Calculated properties

Compound & Symmetry & Method & Spectral reflectance R(λ) at 450 nm [%] & Spectral reflectance R(λ) at 550 nm [%] & Spectral reflectance R(λ) at 633 nm [%] & Spectral reflectance R(λ) at 650 nm [%] \\
\hline
Zr3Te4 & P63/m & r2SCAN+rVV10 & 31 & 33 & 35 & 34 \\
Tm6Cu16Al7 intermetallic & Fm-3m, No. 225 & r²SCAN & 52 & 57 & 64 & 65 \\
NbPt8Ga2 intermetallic & C2/m, No. 12 & r²SCAN & 60 & 60 & 59 & 59 \\
ThAu2Si2 (thorium gold silicide) & I4/mmm, No. 139 & r²SCAN & 55 & 55 & 53 & 53 \\
Ce2IrIn8 & P4/mmm & r²SCAN & 55 & 59 & 60 & 60 \\
Ba2PdSi3 (barium palladium silicide) & Fmmm, No. 69 & r²SCAN & 37 & 30 & 34 & 35 \\
LiRuSn4 & I4/mcm & r²SCAN & 54 & 53 & 53 & 54 \\
CaAu4Sn5 intermetallic & Immm, No. 71 & r²SCAN & 53 & 63 & 65 & 65 \\
Hf2AlSi (hafnium aluminum silicide) & Amm2, No. 38 & r²SCAN & 45 & 47 & 47 & 48 \\
Nb3RuB7 (niobium ruthenium boride) & Cmcm, No. 63 & r²SCAN & 56 & 63 & 66 & 66 \\
FeRuIrAl intermetallic & F-43m, No. 216 & r²SCAN & 62 & 55 & 54 & 53 \\
Sc6BiAs2Se3 & C2/m, No. 12 & r²SCAN & 35 & 32 & 31 & 31 \\
Sr2Au9Bi intermetallic & R-3m, No. 166 & r²SCAN & 57 & 59 & 64 & 64 \\
YZrAl4 intermetallic & F-43m, No. 216 & r²SCAN & 56 & 60 & 60 & 59 \\
ScZnAl & Immm & r²SCAN & 38 & 46 & 51 & 52 \\
ScRh2Ga & Fm-3m & r²SCAN & 43 & 48 & 55 & 55 \\
Mg2RuIn intermetallic & Imm2, No. 44 & r²SCAN & 48 & 48 & 47 & 48 \\
Sc3Ni intermetallic & Immm, No. 71 & r²SCAN & 45 & 47 & 48 & 50 \\
Ba2RhPdGe & P4/nmm & r²SCAN & 42 & 40 & 41 & 40 \\
EuHg3 & P63/mmc & r²SCAN & 56 & 58 & 54 & 60 \\
Sr2YIn3 intermetallic & Cmmm, No. 65 & r²SCAN & 61 & 63 & 61 & 60 \\
HfAuZn intermetallic & P63/mmc, No. 194 & r²SCAN & 49 & 52 & 50 & 50 \\
ZnGaSn2 intermetallic & P4/mmm, No. 123 & r²SCAN & 89 & 87 & 89 & 89 \\
HfZr6Rh2 intermetallic & C2/m, No. 12 & r²SCAN & 54 & 58 & 60 & 60 \\
LaMn2Si2 (lanthanum manganese silicide) & I4/mmm, No. 139 & r²SCAN & 47 & 52 & 49 & 48 \\
La2Au4Zn3Ga intermetallic & P-4m2, No. 115 & r²SCAN & 60 & 60 & 66 & 67 \\
Sr3Al2Ge4 & C2/m & r²SCAN & 42 & 39 & 38 & 38 \\
Zr2As2SeS & Imm2 & r²SCAN & 41 & 45 & 46 & 46 \\
YWN2 & Pnma & r²SCAN & 36 & 33 & 34 & 35 \\
ScCu4P2 (scandium copper phosphide) & R-3m, No. 166 & r²SCAN & 47 & 48 & 52 & 52 \\
Ba3Sr2Au4 intermetallic & C2/m, No. 12 & r²SCAN & 73 & 72 & 68 & 68 \\
Hf3Ni2PdAl3 intermetallic & P-62m, No. 189 & r²SCAN & 57 & 57 & 57 & 56 \\